1. hafnium disulfide (HfS2) [Fd-3m, #227]: r2SCAN K0 48 GPa [measured: HfS2 (P-3m1): bulk modulus = 31.9 GPa]
2. NaLi4Zn3F12 [Im-3, #204]: r2SCAN magnetization M 0.05 μ_B/atom
3. K2BaMo2O8 [R3m, #160]: HSE06 calculated lowest direct bandgap 5.89 eV
4. K2VF5 [Immm, #71]: r2SCAN+U calculated E_gap 1.98 eV
5. calcium hexafluorosilicate (CaSiF6) [Fm-3m, #225]: r2SCAN modulus of rigidity 29.0 GPa, Young's modulus of elasticity 76.5 GPa, Poisson ratio 0.32, volumetric mass density 2.49 g/cm³, bulk modulus under hydrostatic loading 70.0 GPa, universal elastic anisotropy (AU) 6.4 [measured: CaSiF6 (phase not stated): density = 2.66 g/cm³ (291 K)]
6. Mn3Fe3Co2 [Pmm2, #25], 1/1 SL: LDA (remark: doubtful: it includes the strain energy of another functional's geometry) enthalpy of formation -0.15 eV atom⁻¹
7. Ba3MgO4 [P63/mmc]: PBEsol average volume per atom 18.1 Å^3/atom
8. (100) La3In4Ge surface [I4/mcm, #140]: r2SCAN+rVV10 workfunction 3.58 eV
9. La2ZnNiO6 [R-3, #148]: r2SCAN+U root-mean-square displacement of La along one axis at 298 K 0.073 Å, root-mean-square displacement of Zn along one axis at 298 K 0.067 Å, root-mean-square displacement of Ni along one axis at 298 K 0.054 Å, root-mean-square displacement of O along one axis at 298 K 0.091 Å
10. Rh3AgCu2Al2 [Pmmm]: MACE-MPA-0 (machine-learned potential) Hill-averaged shear modulus GH 67.27 GPa, Hill Young's modulus EH 178.0 GPa, Poisson's ratio νH in the Hill approximation 0.323, isotropic aggregate VP 5.349 km/s, polycrystalline transverse sound velocity 2.735 km/s, Debye temperature from elastic constants 380.4 K
11. PdAsS [Pmn21, #31]: r2SCAN mean Bader atomic volume of palladium 16.7 Å³, mean Bader atomic volume of arsenic 18.3 Å³, mean Bader atomic volume of sulfur 20.4 Å³
12. Zr4Sn [Imma, #74]: r2SCAN CIELAB lightness L* 78, CIE 1976 a* coordinate 3, color parameter b* 2, C* (CIELAB color) 4
13. Cr2Ni3Rh3 [Pmmm, #47]: r2SCAN slope of ln(magnetic moment) vs. ln(volume) 1.61, bulk modulus under hydrostatic loading 202 GPa
14. C24H34N2O2Si2 [P-1, #2]: r2SCAN+rVV10 conduction-band effective mass at 7° to the b direction 2.2 m_0, effective mass of electrons at an angle of 14° to the crystallographic a axis 6.9 m_0, electron effective mass in a direction tilted 2 degrees from the perpendicular to the ab plane 22 m_0
15. Na3TeF [Pm-3m, #221]: G0W0 from r2SCAN (with r2SCAN's spin-orbit coupling added) smallest vertical gap minus band gap by single-shot GW including spin-orbit effects 0.08 eV
16. SrPb2Te3 [P-3m1, #164]: PBEsol lowest Γ-point phonon frequency excluding acoustic modes (imaginary reported as negative) 45.54 cm⁻¹
17. PaSnCl6 [R-3, #148]: r2SCAN+rVV10 saturation magnetization 0.049 T
18. C3H9Cl3GaOP [Cc, #9]: r2SCAN+rVV10 splitting of the top two valence bands 0.00 eV
19. LuPtSn [F-43m, #216]: r2SCAN ωp,mid/ωp,max (principal values) 1, total solar absorptance of a smooth, flat surface 54 %, visible light transmission (VLT) at 10 nm film thickness 45 %, plasmonic quality factor −ε1/ε2 at 633 nm 0.00, 633 nm reflectivity 22 %, ΔR between polarizations at 633 nm 0 points
20. PrNi2As2 [P4/nmm, #129]: r2SCAN ε″ (interband, 0.5 eV) 58, ε″ (interband, 0.75 eV) 49, ε″ (interband, 1 eV) 31, ε″ (interband, 1.25 eV) 21, ε″ (interband, 1.5 eV) 16, ε″ (interband, 2 eV) 17
21. film of hexagonal Re(0001) on orthorhombic LiB3O5(100), lattice match 2: r2SCAN+rVV10 closest atomic contact across the interface 2.12 Å, interface dipole potential step ΔV 0.729 eV
22. Ca2Ir4PtB4 [Fmmm]: r2SCAN worst-axis ρ0λ 98.9 ×10⁻¹⁶ Ω m²
23. sodium orthothioborate (Na3BS3) [C2/c, #15]: derived from diffusion Monte Carlo on cohesion (with LDA's fixed nodes) and from the RPA on formation and cohesion (on r2SCAN's orbitals) RPA underestimate of E_coh 0.14 eV atom⁻¹
24. wolframite-type ScTaO4 [P2/c], interstitial O: HSE06 emission linewidth at 300 K for electron capture by the +1 charge state 0.85 eV
25. iron(III) iodate (Fe(IO3)3) [P63, #173]: r2SCAN principal EFG component Vzz at the Fe site 0.44 ×10²¹ V/m², asymmetry parameter η of the Fe EFG tensor 0.00, principal EFG component Vzz at the I site -55.0 ×10²¹ V/m², asymmetry parameter η of the I EFG tensor 0.23, size of the I NMR quadrupolar coupling CQ 915 MHz, highest NQR transition frequency for I 272 MHz
26. HfTi4Ta3N8 [R-3m, #166]: r2SCAN ε″ (interband, 0.5 eV) 63, ε″ (interband, 0.75 eV) 19, ε″ (interband, 1 eV) 9.1, ε″ (interband, 1.25 eV) 5.8, ε″ (interband, 1.5 eV) 4.7, ε″ (interband, 2 eV) 2.9
27. SrTiO3, S migration by the vacancy mechanism, tetragonal, on O's site, paired with a vacancy of O, charge +2: RPA+ on r2SCAN's orbitals (remark: this method missed its lab check) migration energy for three-dimensional diffusion 0.99 eV
28. BaCa2LaPd [P4/mmm, #123]: r2SCAN modulus of rigidity 14.6 GPa, Young's modulus of elasticity 37.2 GPa, Poisson ratio 0.27, volumetric mass density 3.88 g/cm³, bulk modulus under hydrostatic loading 26.5 GPa, universal elastic anisotropy (AU) 0.45
29. O3-sodium chromite [R-3m, #166]: r2SCAN+U modulus of rigidity 92 GPa, Young's modulus of elasticity 225 GPa
30. a-Ti–Zr–Nb–Si–O (12.3 at.% Ti, 9.7 at.% Zr, 6.1 at.% Nb, 4.2 at.% Si and 67.7 at.% O): r2SCAN+rVV10 (remark: a learned potential made the glass) specific mass 4.36 g/cm³
31. ordered GeTe0.75Se0.25 [P63mc, #186]: HSE06 calculated lowest direct bandgap 0.30 eV
32. Ca2Pd3AgSn4 [P-4m2, #115]: r2SCAN Poisson ratio 0.42, volumetric mass density 7.18 g/cm³, bulk modulus under hydrostatic loading 78.1 GPa